Calculated properties

BaSrBi (P4/nmm) | r2SCAN+rVV10 | distance to the convex hull: 45 meV atom⁻¹ | energy of cohesion: 3.21 eV/atom | density of states at the Fermi level: 0.04 per eV per atom | γ_band: 0.27 mJ/(mol K²) | D_calc: 5.74 g cm⁻³ | SOC-corrected formation energy: -0.956 eV/atom
Ni3Ir2Zn (P-1) | r²SCAN | distance to the convex hull: 58 meV atom⁻¹ | energy of cohesion: 4.99 eV/atom | density of states at the Fermi level: 0.96 per eV per atom | γ_band: 13.50 mJ/(mol K²) | D_calc: 14.06 g cm⁻³ | SOC-corrected formation energy: -0.048 eV/atom
CrMn2Rh (P4/mmm) | r²SCAN | distance to the convex hull: 47 meV atom⁻¹ | energy of cohesion: 4.14 eV/atom | density of states at the Fermi level: 0.22 per eV per atom | γ_band: 2.04 mJ/(mol K²) | D_calc: 7.90 g cm⁻³
ErZn12 (I4/mmm) | r²SCAN | distance to the convex hull: 0.0 meV atom⁻¹ | density of states at the Fermi level: 0.18 per eV per atom | γ_band: 5.5 mJ/(mol K²) | D_calc: 8.12 g cm⁻³
Rh2SnBi (P-6m2) | r²SCAN | distance to the convex hull: 17 meV atom⁻¹ | energy of cohesion: 4.44 eV/atom | density of states at the Fermi level: 0.45 per eV per atom | γ_band: 4.24 mJ/(mol K²) | D_calc: 11.07 g cm⁻³ | SOC-corrected formation energy: -0.292 eV/atom
SmAuBi2 (P4/nmm) | r2SCAN+rVV10 (remark: 4f levels left out) | distance to the convex hull: 54 meV atom⁻¹ | density of states at the Fermi level: 0.32 per eV per atom | γ_band: 3.04 mJ/(mol K²) | D_calc: 12.15 g cm⁻³ | SOC-corrected formation energy: -0.621 eV/atom
SrPd2InSn (P4/nmm) | r²SCAN | distance to the convex hull: 1 meV atom⁻¹ | energy of cohesion: 3.86 eV/atom | density of states at the Fermi level: 0.55 per eV per atom | γ_band: 6.50 mJ/(mol K²) | D_calc: 7.60 g cm⁻³ | SOC-corrected formation energy: -0.729 eV/atom
Ni4PdAlP (P4/mmm) | r²SCAN | distance to the convex hull: 0.0 meV atom⁻¹ | energy of cohesion: 4.81 eV/atom | density of states at the Fermi level: 0.16 per eV per atom | γ_band: 2.59 mJ/(mol K²) | D_calc: 7.97 g cm⁻³
CaNiIn4 (Cmcm) | r²SCAN | distance to the convex hull: 14 meV atom⁻¹ | energy of cohesion: 3.10 eV/atom | density of states at the Fermi level: 0.33 per eV per atom | γ_band: 4.74 mJ/(mol K²) | D_calc: 6.90 g cm⁻³
TlBa5I4 (I4/m) | r2SCAN+rVV10 | distance to the convex hull: 0.0 meV atom⁻¹ | energy of cohesion: 3.36 eV/atom | density of states at the Fermi level: 0.33 per eV per atom | γ_band: 7.7 mJ/(mol K²) | D_calc: 5.33 g cm⁻³ | SOC-corrected formation energy: -1.431 eV/atom
Hf3Zr3FeAl2 (P-62m) | r²SCAN | distance to the convex hull: 65 meV atom⁻¹ | energy of cohesion: 5.58 eV/atom | density of states at the Fermi level: 0.95 per eV per atom | γ_band: 20.16 mJ/(mol K²) | D_calc: 8.55 g cm⁻³ | SOC-corrected formation energy: -0.248 eV/atom
Ba2Mg6In (C2/m) | r²SCAN | distance to the convex hull: 68 meV atom⁻¹ | energy of cohesion: 1.99 eV/atom | density of states at the Fermi level: 0.53 per eV per atom | γ_band: 11.16 mJ/(mol K²) | D_calc: 3.25 g cm⁻³
ScMnCo (Imma) | r²SCAN | distance to the convex hull: 6 meV atom⁻¹ | energy of cohesion: 4.23 eV/atom | density of states at the Fermi level: 0.56 per eV per atom | γ_band: 3.99 mJ/(mol K²) | D_calc: 5.85 g cm⁻³
MgAg2Zn3 (Fmmm) | r²SCAN | distance to the convex hull: 95 meV atom⁻¹ | energy of cohesion: 2.00 eV/atom | density of states at the Fermi level: 0.21 per eV per atom | γ_band: 2.94 mJ/(mol K²) | D_calc: 7.54 g cm⁻³
TaNb5W6 (Immm) | r²SCAN | distance to the convex hull: 24 meV atom⁻¹ | energy of cohesion: 7.37 eV/atom | density of states at the Fermi level: 0.63 per eV per atom | γ_band: 17.9 mJ/(mol K²) | D_calc: 14.42 g cm⁻³ | SOC-corrected formation energy: -0.032 eV/atom
Mn2Rh4Ir3 (C2/m) | r²SCAN | distance to the convex hull: 8 meV atom⁻¹ | energy of cohesion: 5.72 eV/atom | density of states at the Fermi level: 0.94 per eV per atom | γ_band: 19.98 mJ/(mol K²) | D_calc: 14.66 g cm⁻³ | SOC-corrected formation energy: -0.221 eV/atom